{"formula": "NbSiO4", "sg": "I-4m2", "xc": "DFT (LDA)", "unit cell volume [Å³]": 128.4, "number of formula units Z": 2}
{"formula": "Rh-Cu compound Rh4Cu", "sg": "I4/m", "xc": "DFT-HSE06", "unit-cell volume (10 atoms) [Å³]": 132.2, "volume per atom [Å³]": 13.22}